Calculated properties

2H delafossite CuInO₂, In-site vacancy (VIn), optimal growth conditions for forming the defect
functional: r²SCAN with HSE06 band edges
remark: further charges may be stable
defect formation energy ΔH_D,q (q = -2, E_F = E_V): 6.14 eV
defect formation energy ΔH_D,q (q = -3, E_F = E_V): 7.65 eV

Zr3Ir2In3 (P-62m), 193Ir Mössbauer spectrum
functional: r2SCAN meta-GGA
Ir isomer shift δ (vs. Ir metal): 1.60 mm/s

Sc₄Ge₃ (I4̄3d)
functional: r2SCAN meta-GGA
ε″ (interband, 0.5 eV): 20
ε″ (interband, 0.75 eV): 23
ε″ (interband, 1 eV): 36
ε″ (interband, 1.25 eV): 35
ε″ (interband, 1.5 eV): 23
ε″ (interband, 2 eV): 18

FeTiO₃ (P1)
functional: r²SCAN+U shifted to the HSE06 gap
calculated energy difference ΔE (absorption onset minus band gap): 0.07 eV
photon energy hν at the 10 per micron onset of direct absorption: 2.68 eV
direct-transition absorption coefficient α(589 nm): 0.00 per μm
maximum theoretical PV efficiency for a 0.5-micrometer-thick absorber (direct absorption only): 10.7 %